Simulation summary

| Formula | Symmetry | Theory | Result |
|---|---|---|---|
| Ba₂FeNbO₆ | Fm3̄m | DFT-r2SCAN | volume of the conventional unit cell 534.8 Å³; number of atoms in the cell 40 |
| Ca3Hg2As4 | C2/m | PET-OMat-S (machine-learned potential) | volume of the conventional unit cell (Z = 2) 442.4 Å³; volume per atom 24.58 Å³ |
| YAu₄ZnAl₂ | R3̄m | DFT-r2SCAN | volume of the unit cell (hexagonal axes) 436.8 Å³; number of formula units Z 3; volume per atom 18.20 Å³ |
| NaBrF2 | P63/mmc | DFT-PBEsol | volume of the conventional unit cell 146.3 Å³; number of atoms in the cell 8; volume per atom 18.29 Å³ |
| Au₈Ba₂Bi₃As | Pm | DFT-PBEsol | volume of the unit cell (14 atoms) 335.1 Å³ |
| LaCrH6 | R-3m | PET-OMat-S (machine-learned potential) | volume of the unit cell (hexagonal axes) 228.6 Å³; number of atoms in the cell 24 |
| CuAlSiSe₄ | I4̄ | DFT-HSE06 | unit cell volume 329.8 Å³; number of atoms in the cell 14 |
| andalusite (Al₂SiO₅) | - | rigid-ion Morse (force field) | unit cell volume (Z = 4) 336.9 Å³ |
| HfZrCrMo₃ | R3m | PET-OMat-S (machine-learned potential) | cell volume V (hexagonal axes, Z = 3) 313.7 Å³ |
| CsBa3(CN2)(N3)F4 | P-42m | r2SCAN+rVV10 | volume of the conventional unit cell (Z = 2) 527.2 Å³; volume per atom 18.83 Å³ |
| MgSb₂ | I4₁22 | HSE12s | unit cell volume (Z = 4) 372.0 Å³ |
| Ga₂AlP₂As | P3̄m1 | GFN1-xTB (tight binding) | unit cell volume 109.8 Å³; number of atoms in the cell 6 |
| Ni₂Tl₃ | P3̄m1 | DFT-r2SCAN | unit cell volume 97.55 Å³; number of formula units Z 1 |
| MnZn2Ga2P4 | Pbcm | r2SCAN+rVV10 | volume of the unit cell 682.6 Å³; number of formula units Z 4 |
| HfNi₆Sb | P4/mmm | DFT-PBEsol | cell volume V 99.37 Å³; number of formula units Z 1 |
| NaTiO2F | Pnma | DFT-r2SCAN | conventional cell volume (20 atoms) 221.4 Å³ |